DFT results

| Formula | Space group | Theory | Conventional cell volume [Å³] | Number of atoms in the cell |
|---|---|---|---|---|
| Sn2Si2CGe3 | Cmm2 | SevenNet-l3i5 (machine-learned potential) | 703.0 | 32 |